* orthorhombic barium germanide (BaGe<sub>5</sub>) (#74): DFT-r2SCAN Ba 5p PDOS per atom integrated over occupied states 6.0, Ba 5p-band center vs. E<sub>F</sub> (occupied states) -14.35 eV, Ge 4s PDOS per atom integrated over occupied states 1.5, Ge 4s-band center vs. E<sub>F</sub> (occupied states) -8.30 eV, Ge 4p PDOS per atom integrated over occupied states 2.7, Ge 4p-band center vs. E<sub>F</sub> (occupied states) -3.58 eV
* Pd2Pt3Sn2 (C2/m): DFT-r2SCAN Pd 4d PDOS per atom integrated over occupied states 9.3, Pd 4d-band center vs. E<sub>F</sub> (occupied states) -3.07 eV, Pt 5d PDOS per atom integrated over occupied states 9.1, Pt 5d-band center vs. E<sub>F</sub> (occupied states) -3.14 eV, Sn 5s PDOS per atom integrated over occupied states 1.4, Sn 5s-band center vs. E<sub>F</sub> (occupied states) -8.17 eV
* orthorhombic La<sub>5</sub>PdIn<sub>2</sub> intermetallic (#55): DFT-r2SCAN La 5d PDOS per atom integrated over occupied states 2.1, La 5d-band center vs. E<sub>F</sub> (occupied states) -1.40 eV, La 4f PDOS per atom integrated over occupied states 0.1, La 4f-band center vs. E<sub>F</sub> (occupied states) -1.15 eV, Pd 4d PDOS per atom integrated over occupied states 9.2, Pd 4d-band center vs. E<sub>F</sub> (occupied states) -3.58 eV
* orthorhombic MgAu<sub>14</sub>Sn intermetallic (#38): DFT-r2SCAN Au 5d PDOS per atom integrated over occupied states 9.8, Au 5d-band center vs. E<sub>F</sub> (occupied states) -4.37 eV, Sn 5s PDOS per atom integrated over occupied states 1.7, Sn 5s-band center vs. E<sub>F</sub> (occupied states) -7.67 eV, Sn 5p PDOS per atom integrated over occupied states 3.1, Sn 5p-band center vs. E<sub>F</sub> (occupied states) -4.25 eV